DFT results

According to DFT (r2SCAN), orthorhombic Ti₄B₄H in Pmm2 has a total magnetic moment of 0.00 μB/formula unit.
At the r2SCAN+rVV10 level, monoclinic ruthenium ditelluride in P2₁/m shows a total magnetic moment of 0.00 μB/formula unit.
According to DFT (r2SCAN), orthorhombic aluminum orthoarsenate in Cmmm has a total magnetic moment of 0.00 μB/formula unit.
At the DFT (r2SCAN) level, Ta3O7F in Cmmm shows a total magnetic moment of 0.00 μB/formula unit.
According to hybrid DFT (HSE06), trigonal Sn₂BrF₃ in P-3m1 has a total magnetic moment of 0.00 μB/formula unit.
At the DFT (r2SCAN) level, Ca4Mg3Hg in Im-3m shows a total magnetic moment of 0.00 μB/formula unit.
At the DFT (r2SCAN) level, monoclinic BeB₃O₅F in Pc shows a total magnetic moment of 0.00 μB/formula unit.
According to DFT-PBE, hexagonal KZnAs in P6₃/mmc has a total magnetic moment of 0.00 μB/formula unit.
At the DFT (r2SCAN) level, monoclinic Ag₂Au₃SeS₄ in C2/m shows a total magnetic moment of 0.00 μB/formula unit.
At the vdW-DF-cx level, trigonal Si(BO₃)Cl in P-3 shows a total magnetic moment of 0.00 μB/formula unit.
At the r2SCAN+U level, tetragonal SrLa₂Mn₂O₇ in I4/mmm shows a total magnetic moment of 8.00 μB/formula unit.
At the r2SCAN+rVV10 level, tetragonal NaSn₂Cl₅ in I4/mcm shows a total magnetic moment of 0.00 μB/formula unit.
According to DFT (r2SCAN), TlFeO2 in I-42d has a total magnetic moment of 0.00 μB/formula unit.
At the DFT (r2SCAN) level, orthorhombic KPdHfF₇ in Pnna shows a total magnetic moment of 0.00 μB/formula unit.
At the DFT-PBE level, orthorhombic GdPtZn in Pnma shows a total magnetic moment of 0.00 μB/formula unit.
According to DFT (r2SCAN), DyHO2 in P21/m (remark: other calculations of this phase find no net moment) has a total magnetic moment of 5.0 μB/formula unit.
According to DFT (r2SCAN), TlSbO3 in P213 has a total magnetic moment of 0.00 μB/formula unit.
At the hybrid DFT (HSE06) level, rhombohedral Y₂GaTe in R-3m shows a total magnetic moment of 0.00 μB/formula unit.
At the HISS level, trigonal SrMn₂Sb₂ in P-3m1 (remark: not the ground state; doubtful: it relaxed to a cell whose proportions differ from the given one's by over 8%) shows a total magnetic moment of 10.0 μB/formula unit.
According to r2SCAN+rVV10, trigonal CaZn₄Te₅ in P3m1 has a total magnetic moment of 0.00 μB/formula unit.
According to DFT (LDA), FeNi5Au2N2 in I4/mmm (remark: another spin order may be lower) has a total magnetic moment of 3.68 μB/formula unit.
According to MS-PBEl, tetragonal Ba₃CaSr₂Fe₂O₁₂ in P-4 (remark: doubtful; another spin order may be lower) has a total magnetic moment of 8.0 μB/formula unit.
According to r2SCANh, pyrochlore lutetium hafnate in Fd-3m has a total magnetic moment of 0.00 μB/formula unit.
According to DFT (r2SCAN), cubic Y₃Ni₆N in Pm-3m has a total magnetic moment of 1.68 μB/formula unit.
At the r2SCAN+rVV10 level, monoclinic ScI₂Cl in C2/m shows a total magnetic moment of 0.00 μB/formula unit.
According to r2SCAN+U+rVV10, triclinic C₁₂H₂₄Cl₂N₄NiO₁₈Sr₂ in P-1 has a total magnetic moment of 2.00 μB/formula unit.
According to r2SCAN+rVV10, orthorhombic Ba₂Ag₅Hg in Cmcm has a total magnetic moment of 0.00 μB/formula unit.
At the DFT (r2SCAN) level, orthorhombic Mn₅As₄ in Cmc2₁ shows a total magnetic moment of 3.7 μB/formula unit.
At the r2SCAN+U level, NaNi2H3S2O10 in C2/m shows a total magnetic moment of 4.00 μB/formula unit.
At the DFT (r2SCAN) level, orthorhombic MgRuB in Fddd shows a total magnetic moment of 0.00 μB/formula unit.
At the DFT (r2SCAN) level, orthorhombic Sc₆RuRhAl in Immm shows a total magnetic moment of 0.00 μB/formula unit.
At the DFT (r2SCAN) level, orthorhombic Na₂MgTe₂ in Cmc2₁ shows a total magnetic moment of 0.00 μB/formula unit.